GGA-PBEsol predicts that orthorhombic hafnium tantalum niobium carbide (HfTaNbC3) in Imm2 has an elastic Debye temperature of 628.3 K.
r²SCAN gives orthorhombic Ba2MgBi2 intermetallic in Cmc21 an electron effective mass of 0.13 electron masses.